Simulation summary

With r2SCAN+U+rVV10, we obtain for BiTiO3 in P1 a cell volume V of 1122 Å³ and a number of atoms in the cell of 80. With DFT-HSE06, we obtain for orthorhombic Sr$_{2}$Ge a cell volume V (Z = 4) of 407.2 Å³. With DFT-r2SCAN, we obtain for Ag6TeSe6 in R-3m a cell volume V (hexagonal axes) of 944.6 Å³, a number of formula units Z of 3 and a volume per atom of 24.22 Å³. With DFT-PBE, we obtain for hcp Ru in P63/mmc a cell volume V (2 atoms) of 27.44 Å³.